Simulation summary

According to a learned potential, harmonic, at constant volume, on a structure that the potential relaxed and DFT didn't, TaRhGe (space group Pnma) (element: Ge) has a constant-volume heat capacity CV at 298 K (MLIP, harmonic approximation) of 69.9 J/(mol K).
According to PBEsol, Ga2PAs (space group P-4m2) has a lowest optical phonon frequency at Γ (imaginary shown as negative) of 70.08 cm^-1, an isotropically averaged linear thermal expansion coefficient (TEC) at 300 K of 5.664 10⁻⁶/K, a Grüneisen parameter at 300 K of 0.743, a heat capacity Cp at 300 K of 90.64 J/(mol K) and a S(298.15 K) of 118.48 J/(mol K). When GaP0.5As0.5 (alloy, F-43m) is measured, the linear thermal expansion coefficient is 5.91 10⁻⁶/K (lattice constant measurements).
At the PBEsol, quasi-harmonic to first order, at constant pressure level, NaB6 (space group Pm-3m) shows a Cp at 300 K (PBEsol) of 105.7 J/(mol K).
According to PBEsol, quasi-harmonic to first order, at constant pressure, with the electrons' part, if any, Dy2BiN (space group P4/nmm) has a Cp at 300 K (PBEsol) of 92.0 J/(mol K).
According to PET-MAD, harmonic (on a structure that the potential relaxed and DFT didn't), (H3O)Cl3 (space group Cm) has an edge ratio ν_high/ν_low of the lowest-lying vibrational band gap predicted by an ML potential (1 for a gapless spectrum) of 1.08, a vibrational zero-point energy calculated with a machine learning force field of 145.8 meV atom⁻¹, a harmonic lattice entropy at 298 K from ML force field phonons of 171.5 J/(mol K) and a constant-volume heat capacity CV at 298 K (MLIP, harmonic approximation) of 110.6 J/(mol K).
At the a learned potential, harmonic, at constant volume, on a structure that the potential relaxed and DFT didn't level, NaScP2Se6 (space group P-31c) shows a constant-volume heat capacity CV at 298 K (MLIP, harmonic approximation) of 225 J/(mol K).
According to r²SCAN, harmonic, at constant volume, RaPb2F6 (space group Immm) has a CV(298 K) from r2SCAN harmonic phonons of 212.4 J/(mol K).
According to PET-MAD, harmonic (on a structure that the potential relaxed and DFT didn't), LiAlO2 (lithium aluminate) (space group R-3m) (element: Li) has an edge ratio ν_high/ν_low of the lowest-lying vibrational band gap predicted by an ML potential (1 for a gapless spectrum) of 1, a vibrational zero-point energy calculated with a machine learning force field of 85.3 meV atom⁻¹, a harmonic lattice entropy at 298 K from ML force field phonons of 45.6 J/(mol K), a constant-volume heat capacity CV at 298 K (MLIP, harmonic approximation) of 67.2 J/(mol K), a lithium phonon band centre from a machine-learned interatomic potential of 378 cm^-1 and a one-dimensional root-mean-square displacement of lithium at 298 K (MLIP) of 0.105 angstrom. In experiments on LiAlO2 (phase not stated), the standard entropy is 53.35 J/(mol K) (298 K) and the heat capacity is 67.8 J/(mol K) (298 K).